1. InGa2AlAs4 in Pmm2: r²SCAN calculated band gap 0.95 eV
2. body-centered cubic Ta, +1% uniaxial strain along [001]: LAK calculated band gap 0.00 eV; vs measured: unstrained Ta (Im-3m): band gap 0 eV (a metal, no gap)
3. Ba2IrO6 in Fm-3m, +4.5% biaxial strain in the (110) plane: HISS calculated band gap 0.00 eV
4. O10Os2Yb3 in C2/m: r²SCAN calculated band gap 0.00 eV
5. LiAgS in Cmme: r²SCAN calculated band gap 2.12 eV
6. Br2Te2U in P-1: HSE06 calculated band gap 1.46 eV
7. C6H15N3O7 in P21, at 0.5 GPa: HSE06+D3(BJ) calculated band gap 5.46 eV
8. Au3IrY4 in P4/mmm: r²SCAN calculated band gap 0.00 eV